{"formula": "Ti₂NaO₄", "sg": "Fd-3m", "xc": "vdW-DF2", "unit cell volume (Z = 8) [Å³]": 684.5}